Simulation summary

crystal & symmetry & theory & result \\
\hline
Cs$_2$AuP & Cmcm, No. 63 & DFT (PBE) & conventional cell volume (Z = 4) 586.1 Å³ \\
LaCo$_4$Al$_3$ & R$\bar{3}$m, No. 166 & PET-OMat-S (machine-learned potential) & volume of the conventional unit cell (hexagonal axes, Z = 3) 351.4 Å³ \\